Calculated properties

Calculations on IrO6PtZn (space group P-31c, no. 163) with r2SCAN yield an average phonon wavenumber of 375 cm^-1, a ΘD from the first moment of the phonon DOS of 720 K, a max. phononic bandgap width of 96 cm^-1, a zero-point energy of 69.8 meV atom⁻¹ and a specific isochoric heat capacity cv at T = 298 K of 0.304 J/(g K).
Calculations on BaMnO6Pt (space group P312, no. 149) with r2SCAN yield a Ba phonon band center of 89 cm^-1, a Mn phonon band center of 320 cm^-1, a Pt phonon band center of 195 cm^-1 and an O phonon band center of 439 cm^-1.
Calculations on Al2S2Se (space group C2/m, no. 12) with r²SCAN+rVV10 yield an Al phonon band center of 298 cm^-1, a Se phonon band center of 147 cm^-1 and a S phonon band center of 261 cm^-1.
With r²SCAN+rVV10, we obtain for Cl4Cs2Pd (space group P4/mmm, no. 123) a Cs phonon band center of 58 cm^-1, a Pd phonon band center of 149 cm^-1 and a Cl phonon band center of 169 cm^-1.
With r2SCAN, we obtain for Cu2Ge(PO4)2(OH)2·4H2O (space group P21/c) a Cu phonon band center of 202 cm^-1, a Ge phonon band center of 277 cm^-1, a H phonon band center of 1686 cm^-1, a P phonon band center of 644 cm^-1 and an O phonon band center of 481 cm^-1.
Calculations on CuGeP3Si (space group Cm, no. 8) with r2SCAN yield a Cu phonon band center of 160 cm^-1, a Ge phonon band center of 193 cm^-1, a Si phonon band center of 344 cm^-1 and a P phonon band center of 317 cm^-1.
With r2SCAN, we obtain for MnSe2Zn (space group P3m1, no. 156) a Zn phonon band center of 139 cm^-1, a Mn phonon band center of 165 cm^-1 and a Se phonon band center of 150 cm^-1.
Calculations on V2SiO4 (space group Fd-3m) with r²SCAN+U yield a V phonon band center of 269 cm^-1, a Si phonon band center of 573 cm^-1 and an O phonon band center of 510 cm^-1.